Calculated properties

| compound | symmetry | method | result |
|---|---|---|---|
| SrPtZn | #62 | SevenNet-l3i5 (machine-learned potential) | cell volume (12 atoms) 268.1 Å³ |
| Ti4ZnGeC2 | #187 | vdW-DF2 | cell volume (8 atoms) 116.5 Å³ |